DFT results

* CdUSr₂O₆ (Fm3̄m): HSE12s unit cell volume 610.3 Å³, number of formula units Z 4, volume per atom 15.26 Å³
* Zn₄MgS₃Te₂ (R3m): r2SCAN meta-GGA unit cell volume (hexagonal axes, 30 atoms) 713.3 Å³, volume per atom 23.78 Å³